Computed values

r2SCAN+SOC predicts that Ge at the Si position (Ge_Si) in CuYSi (P63/mmc) (1/8 substitution) (remark: doubtful: it includes the strain energy of another functional's geometry) has an energy of substitution of -0.09 eV.
PET-OMAD-S (machine-learned potential) predicts that Nb at the vanadium position (Nb_V) in RhIr6V (P4/mmm) (1/4 substitution) has an energy of substitution of -0.15 eV.